Computed values

compound & space group & method & unit cell volume (Z = 2) [Å³] \\
\hline
RuCoGa₂ & #12 & DFT (r2SCAN) & 100.8 \\